Calculated properties

YCo (P63/mmc); hybrid DFT (HSE06); unit cell volume (Z = 2): 87.58 Å³
triclinic C12H16CuN2O8 (P-1, #2); r2SCAN+rVV10; unit cell volume: 332.7 Å³; number of formula units Z: 1; volume per atom: 8.530 Å³
orthorhombic NiRh2Cs2S4 (Cmcm, #63); DFT (r2SCAN); unit cell volume (Z = 4): 921.6 Å³
cubic Fe4MnV (F-43m, #216); DFT (r2SCAN) (remark: doubtful); unit cell volume (Z = 4): 308.9 Å³
orthorhombic Ni2ReW (Pmmn, #59); DFT (r2SCAN); unit cell volume (8 atoms): 102.1 Å³
orthorhombic ordered Hf0.5Ti0.5O2 (Cmmm, #65); DFT (r2SCAN); unit cell volume: 137.6 Å³; number of atoms in the cell: 12
tetragonal Rh2NiTi3 (P4/mmm, #123); DFT (PBEsol); unit cell volume: 83.83 Å³; number of formula units Z: 1
cubic AlBeIrLi (F-43m, #216); DFT (r2SCAN); unit cell volume (16 atoms): 193.4 Å³
NaCl-type SnSb; DFT (r2SCAN); unit cell volume (8 atoms): 231.2 Å³
orthorhombic ScBaLiS3 (Cmcm, #63); DFT (r2SCAN); unit cell volume (Z = 4): 522.0 Å³
BSF (P21/m); HSE06+D3; unit cell volume: 94.59 Å³; number of formula units Z: 2
tetragonal ScSrSb (I4/mmm, #139); SG4; unit cell volume (Z = 4): 352.7 Å³
sphalerite (ZnS); revPBE; unit cell volume: 164.6 Å³; number of formula units Z: 4
chalcopyrite Ga2PAs (I-42d, #122); GFN1-xTB (tight binding); unit cell volume: 370.6 Å³; number of formula units Z: 4
trigonal Zr3HfSb2P2 (P3m1, #156); DFT (r2SCAN); unit cell volume: 168.9 Å³; number of formula units Z: 1
SrRh6Tl4 (P-6m2); DFT (r2SCAN); unit cell volume (11 atoms): 216.6 Å³
tetragonal MoTa2O6 (P42/mnm, #136); DFT (PBEsol); unit cell volume (18 atoms): 206.2 Å³
TaRu27Si26 (Pm-3m); DFT (r2SCAN); unit cell volume (54 atoms): 675.5 Å³
orthorhombic ordered Sn0.5Si0.5O2 (C2221, #20); MACE-MPA-0 (machine-learned potential); unit cell volume (24 atoms): 430.2 Å³
SnGeSi14 (P-42m); DFT (PBE); unit cell volume: 342.7 Å³; number of atoms in the cell: 16; volume per atom: 21.42 Å³
tetragonal Mg2Au2Y (I4/mmm, #139); DFT (r2SCAN); unit cell volume: 213.2 Å³; number of formula units Z: 2; volume per atom: 21.32 Å³
tetragonal InK3F6 (I4/m, #87); DFT (PBEsol); unit cell volume (Z = 2): 355.6 Å³
orthorhombic Cu2SrSiTe4 (I222, #23); WC; unit cell volume: 442.2 Å³; number of atoms in the cell: 16
tetragonal MnTl2GeTe4 (I-42m, #121); DFT (PBEsol); unit cell volume: 470.0 Å³; number of atoms in the cell: 16
hexagonal In2SrP2 (P63/mmc, #194); DFT (PBE); unit cell volume: 269.2 Å³; number of atoms in the cell: 10
cubic OsReTa2 (Fm-3m, #225); DFT (r2SCAN); unit cell volume: 256.5 Å³; number of atoms in the cell: 16
rhombohedral GaAlBiScO6 (R3, #146); WC; unit cell volume (hexagonal axes, 30 atoms): 328.9 Å³
rhombohedral Cd3MgSeTe3 (R3m, #160); vdW-DF-C09; unit cell volume (hexagonal axes): 783.8 Å³; number of formula units Z: 3
tetragonal SiS2 (I-42d, #122); DFT (PBEsol); unit cell volume (Z = 4): 259.9 Å³; volume per atom: 21.66 Å³
monoclinic Ta3NaO8 (P21/c, #14); hybrid DFT (HSE06); unit cell volume (Z = 4): 582.7 Å³
tetragonal Ru2TaZr (P4/mmm, #123); optB88-vdW; unit cell volume: 66.65 Å³; number of formula units Z: 1; volume per atom: 16.66 Å³
Cs2Sb3O(PO4)3 (P-1); DFT (r2SCAN); unit cell volume (Z = 2): 736.3 Å³; volume per atom: 17.53 Å³